First-principles data

We ran HSE06 hybrid DFT on magnesium metaphosphate (C2/c, no. 15) and found that its calculated energy band gap is 7.74 eV.
When Pt4Pd3In (I4/mmm) is calculated with HSE06 hybrid DFT, the wavenumber of the lowest-lying optical phonon at the Brillouin zone centre (negative if imaginary) is 73.59 cm⁻¹.
When TiB2 on 4H-SiC(000-1) is calculated with r2SCAN with HSE06 band edges (remark: this method failed its lab check), the Schottky barrier to the conduction band is 0.45 eV and the Schottky barrier to the valence band is 2.68 eV.
When positive charge carriers (holes) in PtSi3P2 (P1, no. 1) is calculated with HSE06 + SOC, the thermoelectric power at 300 K and a carrier density of 1e+18 cm⁻³ is 434 μV K⁻¹, the thermoelectric power at 300 K and a carrier density of 1e+19 cm⁻³ is 250 μV K⁻¹, the thermoelectric power at 300 K and a carrier density of 1e+20 cm⁻³ is 119 μV K⁻¹ and the thermoelectric power at 300 K and a carrier density of 1e+21 cm⁻³ is 40 μV K⁻¹.
We ran r2SCAN meta-GGA on Y8GeAs3Se4 (R-3m, no. 166) and found that its ρ × λ (worst axis) is 22.3 ×10⁻¹⁶ Ω m².
We ran r2SCAN+U on LiCo2O4 (P2/m, no. 10) and found that its highest lattice vibrational frequency is 703 cm⁻¹, its frequency of the highest longitudinal optical (LO) mode at the Γ point is 690 cm⁻¹, its phonon band center is 433 cm⁻¹, its equivalent Debye temperature for the first phonon frequency moment is 830 K, its maximum phonon gap is 0 cm⁻¹ and its ZPE is 80.4 meV per atom.
When WMnCo (Imma, no. 74) is calculated with r2SCAN meta-GGA, the average Bader charge of W is 0.32 e, the average Bader charge of Mn is 0.19 e and the average Bader charge of Co is -0.51 e.
We ran r2SCAN meta-GGA on Cu5MgO8 (F-43m) and found that its m*_DOS (electrons) is 2.4 m_0, its conduction band effective density of states N_c at 300 K is 9.5e+19 cm⁻³, its E(next same-spin CB) − E(lowest CB) is 0.52 eV, its m_h* is 2.7 m_0, its hole DOS effective mass is 8.4 m_0 and its effective valence band density of states (300 K) is 6.1e+20 cm⁻³.
We ran r2SCAN+rVV10 shifted to the HSE06 gap on zinc molybdate (C2/c, no. 15) and found that its direct optical absorption onset E_onset at 1 μm⁻¹ is 4.22 eV, its calculated blueshift of the absorption onset from the bandgap is 0.14 eV, its direct optical absorption onset E_onset at 10 μm⁻¹ is 4.42 eV, its coefficient of direct absorption for 589 nm light is 0.00 per μm and its η_max of an ideal 0.5 μm thick solar cell (direct transitions only) is 0.0 %.
When Tl2Cu2HfSe4 (010) (C2/m, no. 12) (7.7 Å film) is calculated with r2SCAN meta-GGA, the surface energy γ is 0.38 J m⁻².
When PdAlSn (F-43m) is calculated with DFT-LDA (remark: without LO-TO splitting), the highest-frequency Γ mode without LO–TO splitting is 216 cm⁻¹.
When NaBaP3O6N3H3 (C2/m, no. 12) is calculated with r2SCAN meta-GGA, the hydrostatic pressure coefficient of the energy gap is 76.5 meV/GPa, the calculated change in band gap per unit volumetric strain is -3.81 eV, the calculated dE_g^dir/d ln V is -4.99 eV and the bulk modulus under hydrostatic loading is 49.7 GPa.
When PbSc2Se4 (Pnma, no. 62) is calculated with HSE06 hybrid DFT, the formation energy from the elements is -1.55 eV/atom.
When CaVO2 (R-3m, no. 166) is calculated with r2SCAN+U and HSE06, the ε_∞ is 4.45, the phonon contribution to the static permittivity is 5.37, the refractive index n is 2.11, the double refraction is 0.054, the below-gap reflectance is 0.127 and the electronic polarizability α_e is 5.92 Å³ per formula unit.
When YRuO4 (P2_1/c, no. 14) is calculated with r2SCAN meta-GGA, the minimum Ru–O interatomic distance is 1.88 Å and the minimum Y–O interatomic distance is 2.22 Å.
We ran r2SCAN+rVV10 on Cs2BeSe2 (Cmmm, no. 65) and found that its E_above_hull is 84 meV per atom, its cohesive energy per atom is 3.35 eV/atom and its mass per unit volume is 4.06 g/cm³.